Computed values

- Lu2In in P63/mmc: DFT (PBEsol) DOS near EF (about ±0.2 eV) 1.135 states/eV per atom
- CdAlAsSe in R3m, In on Cd's site: r²SCAN+rVV10 with HSE06 band edges donor level (+/0) above Ev 1.99 eV, donor level (+/0) below Ec 0.02 eV